Computed values

We ran r²SCAN on Cs$_{2}$CdSn [Cmcm] and found that its EFG V$_{zz}$ (Cs) is -4.05 ×10²¹ V/m², its EFG asymmetry parameter η at the Cs site is 0.17, its modulus of the cesium nuclear quadrupole coupling e²Qq/h is 0.336 MHz, its maximum cesium nuclear quadrupole resonance (NQR) frequency is 0.072 MHz, its EFG V$_{zz}$ (Cd) is -24.8 ×10²¹ V/m² and its EFG asymmetry parameter η at the Cd site is 0.31.